First-principles data

With r2SCAN meta-GGA, we obtain for cubic AgIn₅S₈ an elastic stiffness C11 of 87.6 GPa, an elastic stiffness C12 of 65.5 GPa and an elastic stiffness C44 of 35.3 GPa.
With r2SCAN meta-GGA, we obtain for ferroelectric caesium dihydrogen phosphate an elastic stiffness C46 of -2.0 GPa.
With r2SCAN meta-GGA, we obtain for LiCaN [Pnma, No. 62] an elastic stiffness C11 of 129 GPa, an elastic stiffness C12 of 43.1 GPa, an elastic stiffness C13 of 59.6 GPa, an elastic stiffness C22 of 148 GPa, an elastic stiffness C23 of 33.5 GPa and an elastic stiffness C33 of 128 GPa.
Calculations on Gd₆CoCl₁₀ [P1̄, No. 2] with r2SCAN+rVV10 yield an elastic stiffness C45 of 4.7 GPa, an elastic stiffness C46 of -1.4 GPa and an elastic stiffness C56 of -0.9 GPa.